compound, symmetry, theory, magnetic moment [μB per formula unit]
NiCoLa₄, P2₁/m, r²SCAN, 0.00